orthorhombic Er-Tl-In compound Er2Tl3In3 (Pmmm) by r²SCAN+rVV10 (remark: 4f moments left out) → magnetic moment 0.00 μB/formula unit
rhombohedral copper indium titanium oxide Cu7In6TiO14 (R-3) by r²SCAN (remark: the magnetic order is undecided) → net magnetic moment 0.81 μB per formula unit
tetragonal Cu2BeGeS4 (I-4) by HSE06 → total magnetic moment 0.00 μB per formula unit
orthorhombic CoSbTe (Pmn21) by r²SCAN → net moment m per formula unit 0.00 Bohr magnetons
orthorhombic lanthanum manganese nickel germanide La2MnNiGe4 (Amm2) by r²SCAN → total magnetic moment 0.00 μB per formula unit
orthorhombic nickel palladium oxide Ni2PdO4 (Cmmm) by optB86b-vdW+U (remark: not the ground state) → net magnetic moment 4.00 μB per formula unit
triclinic palladium gallium fluoride PdGaF7 (P-1) by rev-vdW-DF2 → total magnetic moment per formula unit 0.00 μB
LiAlF4 (F-43m) by GGA-PBE → magnetic moment per formula unit 0.00 μB
hexagonal scandium nickel zinc germanide ScNi2Zn2Ge (P6/mmm) by GGA-PBE → magnetic moment 0.00 μB/formula unit
orthorhombic gold vanadium oxide AuVO3 (Pbcm) by r²SCAN → total magnetic moment 0.00 μB per formula unit
trigonal vanadium tungsten molybdenum selenide VW2MoSe8 (P3m1) by GGA-PBE (remark: another spin order may be lower) → net moment m per formula unit 0.89 Bohr magnetons
tetragonal nickel germanide Ni9Ge (P4/mmm) by r²SCAN (remark: the magnetic order is undecided) → total magnetic moment per formula unit 0.00 μB
orthorhombic uranium molybdenum boride UMo2B6 (Immm) by r²SCAN → net magnetic moment 0.00 μB/formula unit
tetragonal radium nickel arsenide RaNi2As2 (I4/mmm) by r²SCAN → net moment per formula unit 0.00 μB
larnite (C2S) by r²SCAN → net moment 0.00 μB/formula unit
orthorhombic ScSbTe (Pnma) by HSEsol → total spin moment per formula unit 0.00 μB